Pt2AgCu5 [Cmmm, orthorhombic] by SevenNet-l3i5 (machine-learned potential) → cell volume V (Z = 2) 218.7 Å³